Compound; Symmetry; Theory; Result; measured
SrZnPF; P4/nmm, tetragonal; HSE06 hybrid DFT; "electronic dielectric constant 6.00; refractive index 2.45; birefringence magnitude 0.564; R (below E_g) 0.176; α_e 10.8 Å³ per formula unit"; -
SrMg2BiSb; P3m1, trigonal; r²SCAN and r²SCAN+rVV10; "electronic dielectric constant 9.28; lattice contribution to the permittivity ε_latt 5.19; refractive index 3.05; birefringence magnitude 0.002; R (below E_g) 0.256; α_e 27.0 Å³ per formula unit"; -
GaTe (gallium monotelluride); R3m, rhombohedral; HSE06 hybrid DFT; "electronic dielectric constant 8.25; refractive index 2.87; birefringence magnitude 0.411; R (below E_g) 0.234; α_e 10.3 Å³ per formula unit"; GaTe (C2/m): electronic permittivity = 6.2
CaBiO(PO4); P-1, triclinic; r2SCAN meta-GGA; "electronic dielectric constant 3.52; lattice contribution to the permittivity ε_latt 8.24; refractive index 1.87; birefringence magnitude 0.101; R (below E_g) 0.093; α_e 12.2 Å³ per formula unit"; -
ZnN2H4Te; P21, monoclinic; HSE06 hybrid DFT; "electronic dielectric constant 4.37; refractive index 2.09; birefringence magnitude 0.334; R (below E_g) 0.125; α_e 12.9 Å³ per formula unit"; -
Y2Ti2O5S2 (yttrium titanium oxysulfide); I4/mmm, tetragonal; r2SCAN meta-GGA; "electronic dielectric constant 6.14; lattice contribution to the permittivity ε_latt 28.9; refractive index 2.48; birefringence magnitude 0.028; R (below E_g) 0.181; α_e 24.6 Å³ per formula unit"; -
RbBiS2; R-3m; r²SCAN and r²SCAN+rVV10; "electronic dielectric constant 6.88; lattice contribution to the permittivity ε_latt 35.0; refractive index 2.62; birefringence magnitude 0.711; R (below E_g) 0.201; α_e 17.9 Å³ per formula unit"; -
LaAgP4O12; P21/c; r2SCAN meta-GGA; "electronic dielectric constant 2.76; lattice contribution to the permittivity ε_latt 4.47; refractive index 1.66; birefringence magnitude 0.023; R (below E_g) 0.062; α_e 21.6 Å³ per formula unit"; -
Ag2Bi2O2SeS; P4mm, tetragonal; r2SCAN meta-GGA; "electronic dielectric constant 10.4; refractive index 3.22; birefringence magnitude 0.176; R (below E_g) 0.277; α_e 26.7 Å³ per formula unit; highest polar longitudinal optical phonon frequency 494 1/cm"; -
Ba7Ti(BO3)6; R-3, rhombohedral; r2SCAN meta-GGA; "electronic dielectric constant 3.29; lattice contribution to the permittivity ε_latt 10.5; refractive index 1.81; birefringence magnitude 0.025; R (below E_g) 0.084; α_e 48.7 Å³ per formula unit"; -
dolomite calcium magnesium dicarbonate; -; r²SCAN0; electronic dielectric constant 2.53; -
double perovskite Ca2MgIrO6; -; r²SCAN and HSE06; "electronic dielectric constant 5.26; lattice contribution to the permittivity ε_latt 11.5; refractive index 2.29; birefringence magnitude 0.063; R (below E_g) 0.154; α_e 16.1 Å³ per formula unit"; -
RuP3O9; P-1, triclinic; HSE06 hybrid DFT; "electronic dielectric constant 2.66; refractive index 1.63; birefringence magnitude 0.110; R (below E_g) 0.057; α_e 15.5 Å³ per formula unit"; -